Calculated properties

Compound & Symmetry & Theory & Remark & Result \\
\hline
rhombohedral ordered Mg$_{0.25}$Zn$_{0.75}$CO$_{3}$ & R$\bar{3}$ & r2SCAN & - & elastic constant C$_{11}$ 267 GPa; elastic constant C$_{12}$ 108 GPa; elastic constant C$_{13}$ 77.4 GPa; elastic constant C$_{33}$ 164 GPa; elastic constant C$_{44}$ 48.0 GPa; elastic constant C$_{14}$ -11.0 GPa \\
triclinic MnCrV$_{4}$O$_{12}$ & P1 & r2SCAN+U & - & elastic constant C$_{24}$ 2.8 GPa; elastic constant C$_{25}$ -5.0 GPa; elastic constant C$_{26}$ 16.2 GPa; elastic constant C$_{34}$ 2.1 GPa; elastic constant C$_{35}$ 13.1 GPa; elastic constant C$_{36}$ -5.1 GPa \\
monoclinic MnO(SeO$_{4}$) & C2/c & r2SCAN+U & - & elastic constant C$_{44}$ 43.3 GPa; elastic constant C$_{55}$ 91.8 GPa; elastic constant C$_{66}$ 41.5 GPa; elastic constant C$_{15}$ 7.3 GPa; elastic constant C$_{25}$ 26.1 GPa; elastic constant C$_{35}$ -24.1 GPa \\
tetragonal Ba$_{4}$Bi$_{2}$S & I4/mmm & r2SCAN+rVV10 & - & elastic constant C$_{11}$ 73.1 GPa; elastic constant C$_{12}$ 3.9 GPa; elastic constant C$_{13}$ 12.6 GPa; elastic constant C$_{33}$ 65.9 GPa; elastic constant C$_{44}$ 8.4 GPa; elastic constant C$_{66}$ 9.1 GPa \\
orthorhombic Ca$_{5}$Sn$_{2}$P$_{6}$ & Pbam & r2SCAN & - & elastic constant C$_{11}$ 101 GPa; elastic constant C$_{12}$ 21.6 GPa; elastic constant C$_{13}$ 19.6 GPa; elastic constant C$_{22}$ 114 GPa; elastic constant C$_{23}$ 28.9 GPa; elastic constant C$_{33}$ 120 GPa \\
hexagonal Sc$_{3}$Ni$_{2}$PdSn$_{3}$ & P$\bar{6}$2m & r2SCAN & - & elastic constant C$_{11}$ 193 GPa; elastic constant C$_{12}$ 76.0 GPa; elastic constant C$_{13}$ 92.4 GPa; elastic constant C$_{33}$ 129 GPa; elastic constant C$_{44}$ 79.4 GPa \\
orthorhombic La$_{4}$ZnSi$_{3}$ & Pmm2 & r2SCAN & - & elastic constant C$_{44}$ 34.1 GPa; elastic constant C$_{55}$ 30.1 GPa; elastic constant C$_{66}$ 60.3 GPa \\
beta-chromium phosphate & Cmcm & r2SCAN+U & - & elastic constant C$_{11}$ 369 GPa; elastic constant C$_{12}$ 99.9 GPa; elastic constant C$_{13}$ 104 GPa; elastic constant C$_{22}$ 199 GPa; elastic constant C$_{23}$ 62.3 GPa; elastic constant C$_{33}$ 184 GPa \\
triclinic V$_{2}$MoSiO$_{6}$ & P1 & r2SCAN+U & - & elastic constant C$_{11}$ 335 GPa; elastic constant C$_{12}$ 166 GPa; elastic constant C$_{13}$ 153 GPa; elastic constant C$_{22}$ 349 GPa; elastic constant C$_{23}$ 165 GPa; elastic constant C$_{33}$ 335 GPa \\
monoclinic BaAgAuSnSe$_{4}$ & C2 & r2SCAN+rVV10 & - & elastic constant C$_{11}$ 67.8 GPa; elastic constant C$_{12}$ 24.0 GPa; elastic constant C$_{13}$ 28.2 GPa; elastic constant C$_{22}$ 43.3 GPa; elastic constant C$_{23}$ 23.4 GPa; elastic constant C$_{33}$ 59.9 GPa \\
skutterudite NdPt$_{4}$Ge$_{12}$ & - & r2SCAN & - & elastic constant C$_{11}$ 173 GPa; elastic constant C$_{12}$ 92.0 GPa; elastic constant C$_{44}$ 14.1 GPa \\
monoclinic YTiO$_{3}$F & C2/m & r2SCAN & - & elastic constant C$_{11}$ 163 GPa; elastic constant C$_{12}$ 78.8 GPa; elastic constant C$_{13}$ 69.5 GPa; elastic constant C$_{22}$ 223 GPa; elastic constant C$_{23}$ 54.3 GPa; elastic constant C$_{33}$ 145 GPa \\
trigonal GeSb$_{4}$S$_{7}$ & P$\bar{3}$m1 & r2SCAN+rVV10 & - & elastic constant C$_{11}$ 104 GPa; elastic constant C$_{12}$ 30.6 GPa; elastic constant C$_{13}$ 19.2 GPa; elastic constant C$_{33}$ 41.3 GPa; elastic constant C$_{44}$ 19.1 GPa; elastic constant C$_{14}$ 8.4 GPa \\
monoclinic LaCdB$_{5}$O$_{10}$ & P2$_{1}$/c & r2SCAN & - & elastic constant C$_{11}$ 198 GPa; elastic constant C$_{12}$ 106 GPa; elastic constant C$_{13}$ 135 GPa; elastic constant C$_{22}$ 250 GPa; elastic constant C$_{23}$ 104 GPa; elastic constant C$_{33}$ 233 GPa \\
triclinic Ba$_{3}$Ni$_{6}$V$_{2}$O$_{8}$(AsO$_{4}$)$_{4}$ & P1 & r2SCAN+U & - & elastic constant C$_{44}$ 48.5 GPa; elastic constant C$_{55}$ 59.6 GPa; elastic constant C$_{66}$ 44.5 GPa; elastic constant C$_{14}$ -1.5 GPa; elastic constant C$_{15}$ -0.4 GPa; elastic constant C$_{16}$ 1.9 GPa \\
ThGe2 & Cmmm & r2SCAN & - & elastic constant C$_{44}$ 61.4 GPa; elastic constant C$_{55}$ 62.0 GPa; elastic constant C$_{66}$ 77.5 GPa \\
La2GeSi & Amm2 & r2SCAN & - & elastic constant C$_{11}$ 130 GPa; elastic constant C$_{12}$ 50.2 GPa; elastic constant C$_{13}$ 42.1 GPa; elastic constant C$_{22}$ 113 GPa; elastic constant C$_{23}$ 48.8 GPa; elastic constant C$_{33}$ 82.9 GPa \\
orthorhombic SrZnZr$_{2}$N$_{4}$ & Cmcm & r2SCAN & - & elastic constant C$_{44}$ 89.7 GPa; elastic constant C$_{55}$ 106 GPa; elastic constant C$_{66}$ 68.1 GPa \\
Ca2MnSe3 & Cmcm & r2SCAN+rVV10 & elastically unstable & elastic constant C$_{44}$ -2.2 GPa; elastic constant C$_{55}$ 28.0 GPa; elastic constant C$_{66}$ 29.5 GPa \\
hexagonal TmRu$_{3}$B$_{2}$ & P6/mmm & r2SCAN & - & elastic constant C$_{11}$ 379 GPa; elastic constant C$_{12}$ 197 GPa; elastic constant C$_{13}$ 148 GPa; elastic constant C$_{33}$ 433 GPa; elastic constant C$_{44}$ 125 GPa \\
CrSbS3 & P21/m & r2SCAN+rVV10 & - & elastic constant C$_{46}$ 0.3 GPa \\
SrAuSn3 & I4mm & r2SCAN & - & elastic constant C$_{11}$ 65.1 GPa; elastic constant C$_{12}$ 58.1 GPa; elastic constant C$_{13}$ 47.3 GPa; elastic constant C$_{33}$ 81.4 GPa; elastic constant C$_{44}$ 14.5 GPa; elastic constant C$_{66}$ 13.0 GPa \\
rhombohedral GaCr(BO$_{3}$)$_{2}$ & R$\bar{3}$ & r2SCAN+U & - & elastic constant C$_{15}$ -16.1 GPa \\
orthorhombic SrPd$_{4}$Pt & Cmmm & r2SCAN & - & elastic constant C$_{44}$ 63.7 GPa; elastic constant C$_{55}$ 52.1 GPa; elastic constant C$_{66}$ 52.8 GPa \\